DFT results

crystal	space group	theory	remark	result
triclinic AgCd₂ZnF₈	P-1	r2SCAN	-	electron mass (at 15° from the normal to the ac plane) 14 m_e
cubic Fe₃Ge	Pm-3m	LDA	without LO-TO splitting	highest zone-center phonon frequency 293 cm⁻¹
orthorhombic MgNi₃In₂	Cmmm	r2SCAN	-	elastic constant (C11) 207 GPa; elastic constant (C12) 48.6 GPa; elastic constant (C13) 113 GPa; elastic constant (C22) 199 GPa; elastic constant (C23) 112 GPa; elastic constant (C33) 146 GPa
LaMn2Ni3	P6/mmm	r2SCAN	-	magnetisation 1.05 T; spin polarisation at Fermi level -34 %